ScCo$_3$B$_2$ (space group No. 191) by PBEsol -> net moment 0.00 μB per formula unit
SbAs (space group P213) by r2SCAN -> net moment 0.00 μB per formula unit